When CrTi2Te4 (space group C2/m) is calculated with DFT-LDA, the net magnetisation is 2.98 μB per formula unit.